First-principles data

formula, symmetry, functional, result
Ba2PtGeBN, Imm2, r²SCAN+rVV10, unit cell volume (48 atoms) 1140 Å³
NbZrTi2O8, I-4m2, SevenNet-0 (machine-learned potential), unit cell volume (Z = 2) 296.8 Å³; volume per atom 12.37 Å³
Co7Ti, Fm-3m, EAM (force field), unit cell volume (Z = 4) 381.8 Å³
CoV5, Cmmm, PET-OMat-S (machine-learned potential), unit cell volume 153.7 Å³; number of formula units Z 2; volume per atom 12.81 Å³
Cd2SiTe4, I-42m, MACE-MPA-0 (machine-learned potential), unit cell volume (Z = 2) 504.6 Å³
Cr2Y2O7, I4_1/a, r²SCAN+U, unit cell volume (44 atoms) 491.9 Å³; volume per atom 11.18 Å³
TiHf3P4, P3m1, HSE06, unit cell volume (8 atoms) 137.8 Å³
SiSn, R-3m, LDA, unit cell volume (hexagonal axes) 615.2 Å³; number of atoms in the cell 24; volume per atom 25.63 Å³